DFT results

Compound	Symmetry	Functional	Cell volume V [Å³]	Number of atoms in the cell	Volume per atom [Å³]
ZrCu2Be2	I4/mmm	r²SCAN	125.0	10	12.50